Calculated properties

| Compound | Space group | Case | Theory | Result |
|---|---|---|---|---|
| (010) Cs$_2$Fe(SO$_4$)$_2$·6H$_2$O surface | P2$_1$/c, #14 | top layer O, then OH | r²SCAN+U | perpendicular relaxation of the outermost oxygen atoms away from the slab's central plane -0.02 Å |
| (001) Ag$_4$Bi$_2$O$_5$ surface | Pnna, #52 | top layer Bi$_2$O$_2$, then Ag (out of AgO), O (out of AgO) and 2 O | DFT (r2SCAN) | perpendicular relaxation of the outermost bismuth atoms away from the slab's central plane 0.03 Å; perpendicular relaxation of the outermost oxygen atoms away from the slab's central plane -0.08 Å |
| (110) LaNi$_2$Al$_3$ surface | Cmcm, #63 | top layer Al, then La | DFT (r2SCAN) | perpendicular relaxation of the outermost aluminum atoms away from the slab's central plane -0.09 Å |
| (100) NbBr$_4$ surface | C2/m, #12 | top layer Br, then Br and 2 Br | r²SCAN+rVV10 | perpendicular relaxation of the outermost bromine atoms away from the slab's central plane 0.03 Å |
| (100) Ba$_2$TaO$_3$N surface | Cmcm, #63 | top layer BaO, then TaON | DFT (r2SCAN) | perpendicular relaxation of the outermost barium atoms away from the slab's central plane -0.02 Å; perpendicular relaxation of the outermost oxygen atoms away from the slab's central plane -0.03 Å |
| (103) SrHfPt surface | P4/nmm, #129 | top layer Sr, then Pt (out of HfPt), Hf (out of HfPt) and Sr | DFT (r2SCAN) | perpendicular relaxation of the outermost strontium atoms away from the slab's central plane -0.01 Å |
| (110) Ta$_3$Al$_2$C surface | P4$_1$32, #213 | top layer 2 Ta, then 2 Al | DFT (r2SCAN) | perpendicular relaxation of the outermost tantalum atoms away from the slab's central plane -0.20 Å |
| (0001) C40 NbSi$_2$ surface | P6$_2$22, #180 | top layer NbSi$_2$, then NbSi$_2$ | DFT (r2SCAN) | perpendicular relaxation of the outermost niobium atoms away from the slab's central plane -0.04 Å; perpendicular relaxation of the outermost silicon atoms away from the slab's central plane 0.03 Å |
| mawbyite (PbFe$_2$(AsO$_4$)$_2$(OH)$_2$) | - | (20-1) surface, top layer O, then O, As, H and O | r²SCAN+U | perpendicular relaxation of the outermost oxygen atoms away from the slab's central plane -1.96 Å |
| Ca3Fe3N5 | P-1 | (100) surface, ending in N over Ca | DFT (r2SCAN) | perpendicular relaxation of the outermost nitrogen atoms away from the slab's central plane -0.01 Å |
| ScTi4N5 | Immm | (011) surface, ending in half a plane of Sc over N | DFT (r2SCAN) | perpendicular relaxation of the outermost scandium atoms away from the slab's central plane 0.03 Å |
| (01-12) Sb$_3$Se$_4$ surface | R-3m, #166 | top layer Se, then Se and Sb | r²SCAN+rVV10 | perpendicular relaxation of the outermost selenium atoms away from the slab's central plane -0.02 Å |
| (01-12) Li$_3$Ga$_2$ surface | R-3m, #166 | top layer a half-occupied layer of Li, then Li and Ga | DFT (r2SCAN) | perpendicular relaxation of the outermost lithium atoms away from the slab's central plane -0.20 Å |
| Ba2FeO3F | P4/nmm | (001) surface, ending in F over Ba | r²SCAN+U | perpendicular relaxation of the outermost fluorine atoms away from the slab's central plane -0.15 Å |
| (10-11) Zn$_2$P$_2$Se$_6$ surface | R-3, #148 | top layer Se, then Zn | r²SCAN+rVV10 | perpendicular relaxation of the outermost selenium atoms away from the slab's central plane 0.07 Å |
| Sc6IrTe2 | P-62m | (10-10) surface, ending in Sc over Te | DFT (r2SCAN) | perpendicular relaxation of the outermost scandium atoms away from the slab's central plane -0.25 Å |
| BaAuP | P63/mmc | (10-12) surface, ending in AuP over 2 Ba | r²SCAN+rVV10 | perpendicular relaxation of the outermost gold atoms away from the slab's central plane -0.29 Å; perpendicular relaxation of the outermost phosphorus atoms away from the slab's central plane -0.19 Å |
| (001) α-Zn$_3$(PO$_4$)$_2$ surface | - | top layer ZnO, then O | DFT (r2SCAN) | perpendicular relaxation of the outermost zinc atoms away from the slab's central plane -0.81 Å; perpendicular relaxation of the outermost oxygen atoms away from the slab's central plane -0.32 Å |
| Ca2ZrTiN4 | P2/m | (31-1) surface, ending in Ca2ZrTiN4 over Ca2ZrTiN4 | DFT (r2SCAN) | perpendicular relaxation of the outermost nitrogen atoms away from the slab's central plane -0.04 Å; perpendicular relaxation of the outermost zirconium atoms away from the slab's central plane -0.16 Å; perpendicular relaxation of the outermost calcium atoms away from the slab's central plane 0.22 Å; perpendicular relaxation of the outermost titanium atoms away from the slab's central plane -0.34 Å |
| (100) Fe$_5$Ga$_2$Si surface | I4/mmm, #139 | top layer Fe$_5$Ga$_2$Si, then Fe$_5$Ga$_2$Si | DFT (r2SCAN) | perpendicular relaxation of the outermost gallium atoms away from the slab's central plane 0.30 Å; perpendicular relaxation of the outermost silicon atoms away from the slab's central plane -0.15 Å |
| Hf4CoP | P4/mcc | (001) surface, ending in half a plane of CoP over 4 Hf | DFT (r2SCAN) | perpendicular relaxation of the outermost cobalt atoms away from the slab's central plane -0.21 Å; perpendicular relaxation of the outermost phosphorus atoms away from the slab's central plane -0.30 Å |
| beta-WB | Cmcm | (010) surface, ending in B over W | DFT (r2SCAN) | perpendicular relaxation of the outermost boron atoms away from the slab's central plane -0.24 Å |
| (10-11) delafossite EuCuO$_2$ surface | - | top layer a half-occupied layer of Eu, then O | DFT (r2SCAN) | perpendicular relaxation of the outermost europium atoms away from the slab's central plane -0.21 Å |
| (100) LaPdAuGe$_2$ surface | P4/nmm, #129 | top layer LaPdAuGe$_2$, then LaPdAuGe$_2$ | DFT (r2SCAN) | perpendicular relaxation of the outermost lanthanum atoms away from the slab's central plane -0.15 Å; perpendicular relaxation of the outermost palladium atoms away from the slab's central plane 0.01 Å; perpendicular relaxation of the outermost gold atoms away from the slab's central plane 0.02 Å; perpendicular relaxation of the outermost germanium atoms away from the slab's central plane 0.08 Å |